MgHgGe in Pnma / r2SCAN+rVV10 / magnetic moment 0.00 μB per formula unit
PtPd3Ni4 in I4/mmm / PBEsol / total magnetic moment per formula unit 4.27 μB